Simulation summary

Formula, Symmetry, Theory, Result
hexagonal Zr6MnAl2, #189, DFT-r2SCAN, zirconium 4d density of states at the Fermi energy per eV per zirconium atom 0.92; manganese 3d density of states at the Fermi energy per eV per manganese atom 0.62; aluminum 3p density of states at the Fermi energy per eV per aluminum atom 0.34
tetragonal FePdPtAg, #99, DFT-r2SCAN, iron 3d density of states at the Fermi energy per eV per iron atom 0.70; palladium 4d density of states at the Fermi energy per eV per palladium atom 0.25; platinum 5d density of states at the Fermi energy per eV per platinum atom 0.33; silver 4d density of states at the Fermi energy per eV per silver atom 0.061
ZrCu2Zn, Fm-3m, DFT-r2SCAN, zirconium 4d density of states at the Fermi energy per eV per zirconium atom 0.71; copper 3d density of states at the Fermi energy per eV per copper atom 0.092; zinc 3d density of states at the Fermi energy per eV per zinc atom 0.009
orthorhombic CuZnAl, #44, DFT-r2SCAN, copper 3d density of states at the Fermi energy per eV per copper atom 0.067; zinc 3d density of states at the Fermi energy per eV per zinc atom 0.010; aluminum 3p density of states at the Fermi energy per eV per aluminum atom 0.24